DFT results

At the r2SCAN with spin-orbit coupling in second variation level, L10 iron palladium shows an orbital contribution μL to the moment of the most magnetic atom in r²SCAN of 0.055 μB. According to r2SCAN with spin-orbit coupling in second variation, NiAs-type FeSb (space group P63/mmc) has an orbital contribution μL to the moment of the most magnetic atom in r²SCAN of 0.095 μB.